Calculated properties

crystal  space group  theory  E_form [eV/atom]
Zr5MoSb2  I4/mcm, No. 140  GGA-PBEsol  -0.52
Ho4OsZn3  P4/mmm  r²SCAN  -0.39
KMnFeF7  Imma, No. 74  r²SCAN+U  -2.82
RhNb3Se6  P6322  r²SCAN  -0.92
Cs3PoBr  P3m1, No. 156  r²SCAN+rVV10  -1.44
BaCrBeP2  I-4m2, No. 119  r²SCAN  -0.78
NaLi2BiCl6  R-3, No. 148  r²SCAN+rVV10  -1.74
LiSn3Se4  Pm-3m, No. 221  r²SCAN+rVV10  -0.62
TlPb3Se3F  P3m1, No. 156  r²SCAN+rVV10  -0.94
LiEuMgF5  Amm2  r²SCAN  -3.72
TaWMoIr  F-43m  vdW-DF-cx  -0.09
FeNi2Se4  Fd-3m, No. 227  MACE-MPA-0 (machine-learned potential)  -0.27